Computed values

Crystal & Symmetry & Case & Theory & Density of states within about 0.4 eV of the Fermi level [states/eV per atom] \\
\hline
Cs2Mo3As3 & P-6m2 & Al substituting for As (site 2 of 2), 1 in 12 & AM05 & 0.567 \\